When Ir2CuB2 [I4/mmm] is calculated with r2SCAN, the N(E<sub>F</sub>) with SOC is 0.30 per eV per atom and the SOC-corrected cohesive energy is 6.00 eV/atom. We ran r2SCAN + spin-orbit coupling on YMo<sub>2</sub>Fe<sub>2</sub> [I4/mmm] and found that its m<sub>orb</sub>(Fe) for M ∥ c is 0.027 μ_B. We ran r2SCAN on NiPd<sub>2</sub>Ga<sub>8</sub> [C2/m] and found that its mean Bader charge on nickel atoms is -0.59 e, its mean Bader charge on palladium atoms is -0.80 e and its mean Bader charge on gallium atoms is 0.27 e. We ran r2SCAN on Pd<sub>6</sub>AuAg [P4/mmm] (same cell size and shape as Pd<sub>6</sub>AuCu) and found that its B<sub>0</sub> is 214 GPa. We ran r2SCAN+rVV10 on GeH on BiTeBr (remark: unreliable, as it has next to no gap) and found that its binding energy per unit area is 7.11 meV/Å² and its interlayer distance is 2.638 Å. When YCmZr2O7 [Imma] is calculated with r2SCAN, the density of states effective mass for electrons is 0.69 m_0, the electron effective density of states (Nc) at 300 K is 1.4e+19 per cm³, the energy separation to the next conduction band of the same spin is 1.23 eV, the effective mass (holes) is 8.3 m_0, the m<sub>dh</sub>* is 15 m_0 and the effective density of states in the valence band at 300 K is 1.4e+21 per cm³. We ran r2SCAN on Ti20PtCu16P24Te8 [P-3m1] and found that its modulus of elasticity in shear is 55 GPa and its Young's modulus E is 138 GPa. When BiIn<sub>2</sub>GaI<sub>6</sub> [R3] is calculated with r2SCAN+rVV10, the energy above the ground-state hull is 97 meV/atom, the cohesive energy is 2.38 eV/atom, the theoretical density is 4.94 g cm⁻³ and the formation energy with SOC is -0.382 eV/atom. When Mn3GeC [Pm-3m] is calculated with r2SCAN, the intraband plasma frequency is 2.81 eV, the rms band velocity at the Fermi level is 2.47 ×10⁵ m/s and the interconnect figure of merit ρλ is 17.1 ×10⁻¹⁶ Ω m². We ran r2SCAN+rVV10 with HSE06 band edges on Li on Sr's site in Sr2GeSe4 [Ama2] (site 4b at 0.25 0.19 0.45) (remark: further charges may be stable) and found that its number of unpaired electrons (q = 0) is 1 and its number of unpaired electrons (q = -1) is 0.00. When spinel Y<sub>2</sub>CdSe<sub>4</sub> is calculated with r2SCAN+rVV10, the ω<sub>max</sub> is 246 cm^-1, the maximum ω<sub>LO</sub>(Γ) is 246 cm^-1, the mean phonon frequency is 133 cm^-1, the first-moment Debye temperature is 256 K, the max. phononic bandgap width is 0 cm^-1 and the energy of zero-point lattice vibrations is 24.8 meV/atom. When Tl<sub>2</sub>PaSb<sub>2</sub>Se<sub>6</sub> [C2/m] is calculated with r2SCAN+rVV10 shifted to the HSE06 gap, the computed blueshift of the absorption onset from the bandgap is 0.14 eV, the photon energy at which the direct absorption coefficient reaches 10 μm⁻¹ is 3.19 eV, the α at 589 nm (direct transitions only) is 1.5 per μm and the ideal PCE at 0.5 μm absorber thickness (direct transitions only) is 14.9 %. We ran r2SCAN on Ti4NbZn3 [Pmmm] and found that its intraband plasma frequency is 3.01 eV, its rms band velocity at the Fermi level is 2.79 ×10⁵ m/s, its interconnect figure of merit ρλ is 16.7 ×10⁻¹⁶ Ω m², its minimum plasma energy ħω_p is 2.15 eV, its maximum plasma frequency is 3.65 eV and its resistivity scaling figure of merit ρλ for the best axis is 12.4 ×10⁻¹⁶ Ω m². We ran r2SCAN+rVV10 on Sr3US6 [R-3c, No. 167] (T = 300 K) and found that its median mean free path of heat carriers is 20 nm, its median velocity of the phonons responsible for heat conduction is 2.0 km/s and its median relaxation time of heat-carrying phonons is 8.1 ps. When molybdenum triboride [R-3m] is calculated with PBEsol, the D(E) averaged from about 0.2 eV below to about 0.2 eV above E<sub>F</sub> is 0.120 states/eV per atom, the Hill-averaged shear modulus G<sub>H</sub> is 231.3 GPa, the Young's modulus (Voigt–Reuss–Hill average) is 545.2 GPa, the single-crystal elastic constant C11 is 618.7 GPa, the single-crystal elastic constant C12 is 110.1 GPa and the single-crystal elastic constant C13 is 166.4 GPa. We ran r2SCAN on B<sub>5</sub>As<sub>2</sub>P<sub>3</sub> [R3m] and found that its frequency of the lowest Γ-point optical mode (negative values denote imaginary frequencies) is 121.1 cm^-1, its mean clamped-ion dielectric constant is 8.970, its orientationally averaged refractive index in the long-wavelength limit is 2.995 and its optical birefringence (extraordinary minus ordinary) is 0.011. When Cs2PdI2Cl4 [I4/mmm] is calculated with r2SCAN + spin-orbit coupling (remark: The undoped crystal's own electrons and holes change the coefficient by 10 μV/K or more up to 10¹⁸ per cm³ at 600 K and up to 10¹⁹ at 900 K, and the second set's often at heavier doping and lower temperature too. Those values, of which some even have their sign reversed, hang on the gap, and on giving electrons and holes the same relaxation time. r2SCAN usually makes a gap too narrow. HSE06 gives these bands a gap of 1.30 eV), the intrinsic S at T = 600 K (DOS scattering model) is -597 uV/K and the intrinsic S at T = 900 K (DOS scattering model) is -440 uV/K. We ran PET-OMat-S (machine-learned potential) on Hf<sub>2</sub>Sc<sub>4</sub>CuAu [Pmmm] (superlattice with 1/1 periodicity) and found that its heat of formation is -0.24 eV/atom. When Na<sub>4</sub>Nd<sub>3</sub>TmS<sub>8</sub> [R-3m] is calculated with r2SCAN shifted to the HSE06 gap (remark: 4f levels left out), the photon energy at which the direct absorption coefficient reaches 1 μm⁻¹ is 3.65 eV, the computed blueshift of the absorption onset from the bandgap is 0.61 eV, the photon energy at which the direct absorption coefficient reaches 10 μm⁻¹ is 3.79 eV, the α at 589 nm (direct transitions only) is 0.00 per μm and the ideal PCE at 0.5 μm absorber thickness (direct transitions only) is 1.0 %. When Cu2AuVSe4 [P-42m] (temperature: 600, bands: hse06, carriers: holes, doping: 19) is calculated with AMSET without the carriers' screening of phonons (r2SCAN's bands fitted to HSE06's, with spin-orbit coupling), the S (AMSET, p = 10¹⁹ cm⁻³, T = 600 K) is 437 uV/K, the p-type PF_max (AMSET, 600 K) is 36.3 μW/(cm K²), the peak thermoelectric power factor (PF) for holes along the most favorable axis calculated with AMSET at 600 K is 52.2 μW/(cm K²), the AMSET peak σS² along the most favorable axis divided by σS² along the least favorable axis at equal p-type doping and 600 K is 1.8 and the peak p-type ZT at 600 K with an assumed lattice thermal conductivity is 1.12. When a neutral titanium vacancy in PbAl<sub>2</sub>TiO<sub>6</sub> [C2/c] (40-atom simulation cell, with respect to the elemental phases) is calculated with SevenNet-l3i5+D3(BJ) (machine-learned potential), the defect formation enthalpy ΔH<sub>f</sub> is 11.17 eV. When Ta<sub>2</sub>FeB<sub>2</sub> [Cmmm] is calculated with r2SCAN, the D(E<sub>F</sub>) is 0.20 per eV per atom. We ran r2SCAN on Ta<sub>2</sub>CuZn [P4mm] and found that its mean Bader charge on tantalum atoms is 0.34 e, its mean Bader charge on copper atoms is -0.48 e and its mean Bader charge on zinc atoms is -0.21 e. We ran r2SCAN on Cu2GeTeS2 [Cc] and found that its modulus of elasticity in shear is 33 GPa and its Young's modulus E is 85 GPa.